Simulation summary

DFT-HSE06 predicts that hexagonal yttrium trifluoride in #194 has a calculated band gap of 9.8 eV.
DFT-r2SCAN gives a (110)-oriented surface of cubic HfRuCoAl in #216 (6.5 Å thick film) a mean distance to the nearest neighbour of 2.568 Å, a distance between the film's outermost nuclei of 4.363 Å and a shortest distance between two atoms of 2.480 Å.
DFT-r2SCAN gives Mg(HSeO3)2 in P21/c a rms displacement along one axis (Se, 0 K) of 4.2 pm and a rms displacement along one axis (Se, 300 K) of 9.6 pm.
r²SCAN+U gives monoclinic Li2AgCuF6 in #14 a calculated band gap of 1.2 eV.
DFT-r2SCAN gives cubic palladium diphosphide in #205 a mean Bader charge (Pd) of 0.03 e and a mean Bader charge (P) of -0.01 e.
r²SCAN+rVV10 gives CdBiSb in C2/m an electrons per atom (filled shells, Cd 4d) of 10, a band centre from the Fermi level (filled shells, Cd 4d) of -9.15 eV, an electrons per atom (filled shells, Bi 6s) of 1.9, a band centre from the Fermi level (filled shells, Bi 6s) of -11.08 eV, an electrons per atom (filled shells, Bi 6p) of 3.3 and a band centre from the Fermi level (filled shells, Bi 6p) of -3.02 eV.
DFT-r2SCAN gives trigonal NbSnPtS6 in #156 a density of states within about 0.2 eV of the Fermi level of 0.255 states/eV per atom.
r²SCAN+U gives CoSO4 in Pnma (at 600 K) a frequency below which heat is carried in 100 nm grains (50%) of 76 cm-1 and a frequency below which heat is carried in 100 nm grains (90%) of 304 cm-1.
DFT-HSE06 predicts that substitutional Sb on the Te site in hexagonal Ba3Te2O9 in #194 (remark: further charges may be stable) has a transition level above valence band (+1/0) of 0.48 eV, a transition level below conduction band (+1/0) of 4.01 eV, a transition level above valence band (0/-1) of 0.90 eV and a transition level below conduction band (0/-1) of 3.59 eV.
SevenNet-l3i5 (machine-learned potential) gives V2Ru in P-3m1 (remark: without LO-TO splitting) a highest zone-center phonon of 202 cm⁻¹.
r²SCAN+rVV10 predicts that cubic ordered KBr0.75Cl0.25 in #221 has an energy above hull of 7 meV/atom, a cohesive energy of 3.23 eV/atom and a density of 2.64 g/cm³.
r²SCAN+rVV10 gives K3CeY2Se6 in C2/m (at 600 K) a lattice thermal conductivity within one 100 nm grain (a) of 1.9 W/(m K), a lattice thermal conductivity within one 100 nm grain (b) of 1.8 W/(m K) and a lattice thermal conductivity within one 100 nm grain (c) of 0.99 W/(m K).
r²SCAN+rVV10 with HSE06 band edges gives substitutional Nb on the Sn site in chalcopyrite-type zinc tin antimonide (growth conditions most conducive to defect formation) a formation energy with Fermi level at valence band top (charge +1) of 2.60 eV, a formation energy with Fermi level at valence band top (charge 0) of 2.38 eV, a formation energy with Fermi level at valence band top (charge -1) of 2.58 eV and a formation energy with Fermi level at valence band top (charge -2) of 3.81 eV.
DFT-HSE06 predicts that a (001)-oriented surface of orthorhombic thorium diselenide in #62 (Se-terminated, with Th beneath, from the bulk band edges) has a surface ionization energy of 5.0 eV.
DFT-r2SCAN gives monoclinic ordered LaGaTe0.5Se1.5 in #6 a volume of 26 Å³ per atom.
DFT-r2SCAN predicts that tetragonal BaScZn2 in #123 has a unscreened plasma energy of free electrons of 4.22 eV, a least unscreened plasma energy over polarisations of 3.33 eV, a lowest plasmon of 10.35 eV, a plasmonic quality −ε1/ε2 at 633 nm of 0.15, a sunlight absorbed by an opaque piece of 43 % and a daylight through a 10 nm film of 27 %.
DFT-HSE06 gives Ba2FeGe2O7 in P-421m a sizes of the largest moments within atomic spheres (Fe) of 3.36 μB.
r²SCAN with HSE06 band edges gives a Mg-on-Sb antisite defect in wurtzite-derived Mg2SbN3 (remark: further charges may be stable) an emission width at 300 K (hole capture at charge 0) of 0.60 eV.
DFT-r2SCAN predicts that Pt8Cu2Sn in C2/m has an interband ε2 (3 eV) of 12 and an interband ε2 (5 eV) of 5.8.
r²SCAN+rVV10 gives trigonal HgHfS2 in #156 a calculated least direct gap of 0.44 eV and a calculated band gap with spin-orbit coupling of 0.20 eV.
DFT-r2SCAN gives La3ONS2 in C2/m (remark: without LO-TO splitting) a highest zone-center phonon of 533 cm⁻¹.
HISS gives a sheet of trigonal Zr3S5Te in #157 (thickness of 2 layers) a calculated band gap of 1.8 eV.
DFT-HSE06 predicts that LiPaPt2P2 in P-3m1 has a calculated band gap of 0.0 eV.
DFT-r2SCAN predicts that tetragonal CuZnS2 in #115 has a site moments (Cu) of 0.06 μB.
rev-vdW-DF2 gives monoclinic ordered WVS2.5Te1.5 in #6 (under biaxial strain of -2.25% in the (100) plane, other dimensions fixed) a density of states within about 0.4 eV of the Fermi level of 0.581 states/eV per atom, an energy relative to the unstrained cell of 7.866 meV/atom and a mean in-plane stress, positive in tension of -2.740 GPa.
r²SCAN+rVV10 gives C11H20N2O2 in Pc an electron density of states mass of 7.3 m_e, an effective density of conduction states at 300 K of 5e+20 per cm³, a distance to the next conduction band of 0.00 eV, a hole mass of 11 m_e, a hole density of states mass of 8.1 m_e and an effective density of valence states at 300 K of 5.8e+20 per cm³.
DFT-r2SCAN predicts that orthorhombic CaIr2Zn5 in #71 has a width of hyperbolic range of 0.00 eV and a mean interband ε2 from 800 to 2500 nm of 27.
r²SCAN with HSE06 band edges gives interstitial H in RuPS in P21/c (in the growth that favours it most) a formation energy with Fermi level at valence band top (charge +1) of 0.92 eV, a formation energy with Fermi level at valence band top (charge 0) of 1.99 eV and a formation energy with Fermi level at valence band top (charge -1) of 3.16 eV.
r²SCAN+rVV10 predicts that monoclinic C2SF6 in #11 has a formation energy of -1.1 eV per atom.
DFT-r2SCAN gives cubic ScNiCuAl in #216 a states at the Fermi level of 0.55 per eV per atom.
DFT-PBEsol gives orthorhombic YB in #63 (remark: without LO-TO splitting) a highest zone-center phonon of 978 cm⁻¹.
DFT-r2SCAN predicts that tetragonal AgCu2TaS4 in #111 has an electrons per atom (filled shells, Ag 4d) of 9.8, a band centre from the valence band top (filled shells, Ag 4d) of -3.75 eV, an electrons per atom (filled shells, Cu 3d) of 9.7, a band centre from the valence band top (filled shells, Cu 3d) of -2.10 eV, an electrons per atom (filled shells, Ta 5d) of 3.9 and an electrons per atom (filled shells, S 3p) of 4.6.